At the r2SCAN+rVV10, Reuss's bound at 300 K level, HgTl3Bi intermetallic [I4mm] shows a Reuss bulk modulus at 300 K by r2SCAN of 31 GPa.